Formula  Space group  Case  Functional  Result
RuFeCaSi2  I-4m2, no. 119  -  r2SCAN  volume per atom 16.3 Å³ per atom
WZr3N6  Cmc2_1, no. 36  -  r2SCAN  principal EFG component Vzz at the W site -35.6 ×10²¹ V/m²; W-site field-gradient asymmetry parameter 0.04
Au5Ba7  C2/m, no. 12  -  r2SCAN  computed band gap Eg 0.00 eV
Pt18Sn12Sb24Cl  P1  no spin  r2SCAN  ΔEf -0.47 eV/atom
W5SrGe3  P-3m1, no. 164  -  r2SCAN  density 11.68 g/cc; energy above the convex hull of competing phases 116 meV per atom; cohesive energy per atom 5.99 eV/atom; N(EF) 0.41 per eV per atom
Ti3O8Se  P1, no. 1  -  r2SCAN  me* 2.20 m0
NaTlAgCl3  P21/m  -  r2SCAN+rVV10  me* at 6° from c 0.54 m0; electron m* (∥ b) 0.66 m0; conduction-band effective mass 6° off the bc-plane normal 2.7 m0
FeCo3  P4/nmm  -  r2SCAN  number of electrons in occupied 3d states per Fe atom 6.7; occupied Fe 3d band center relative to the Fermi level -3.32 eV; number of electrons in occupied 3d states per Co atom 7.7; occupied Co 3d band center relative to the Fermi level -3.12 eV
Fr2Pu2O7  C2/m  -  r2SCAN+U  absolute value of the spin moment μS at the Pu site (SOC included) 1.63 μB
ordered MgSi0.5Ge0.5O3  R3, no. 146  -  PET-OMAD-S (machine-learned potential)  elastic-constant Debye temperature TD 779.5 K
CoSc3C4(100) surface  Immm, no. 71  CoSc3C4-terminated, with CoSc3C4 beneath  r2SCAN  vertical relaxation of surface carbon (negative towards the centre of the slab) -0.19 Å; vertical relaxation of surface scandium (negative towards the centre of the slab) -0.01 Å; vertical relaxation of surface cobalt (negative towards the centre of the slab) -0.26 Å
BaZn2AgSi  I4mm  on the lattice of BaMg2AgSi  PBEsol  N(E) within ~0.2 eV of EF 0.424 states/eV per atom; Drude ħω_p (rms average over x, y and z) 4.563 eV; ħω_p,ab 4.527 eV; Drude plasma energy ħω_p along the c axis 4.635 eV; ρ0λ averaged over transport directions 16.39 10⁻¹⁶ Ω m²; ρλ figure of merit for basal-plane transport 15.52 10⁻¹⁶ Ω m²
Ga5CoHf  P4/mmm, no. 123  -  r2SCAN  second-order elastic constant C11 220 GPa; second-order elastic constant C12 48.3 GPa; second-order elastic constant C13 86.2 GPa; second-order elastic constant C33 221 GPa; second-order elastic constant C44 55.0 GPa; second-order elastic constant C66 53.5 GPa
Ni2Co  Immm, no. 71  -  r2SCAN  ε′(633 nm) -11; optical dielectric constant (imaginary part, 633 nm) 24
ordered CsCaAs0.5Sb0.5  P4mm, no. 99  -  PBEsol  me* 0.22 m0
PtNaF6  R-3, no. 148  -  HSE06  largest sphere-integrated Pt moment magnitude 0.45 μB